First-principles data

GW (G0W0 from PBEsol) run on hexagonal RbGe [No. 189] finished: theoretical direct gap Eg,dir = 2.256 eV
r²SCAN run on orthorhombic CaCuSn2 [No. 63] finished: free-carrier plasma energy without interband screening = 4.65 eV, unscreened plasma energy (minimum over polarisation directions) = 4.25 eV, lowest plasmon energy ħω_pl = 12.87 eV, solar energy absorption of an opaque layer = 41 %, T_vis of a 10 nm film = 23 %, width of the hyperbolic frequency range = 0.00 eV